Calculated properties

B2P2O7F2 (space group R-3), gap: G0W0 by G0W0 from r2SCAN -> calculated least direct gap by G0W0, before the exciton 11.35 eV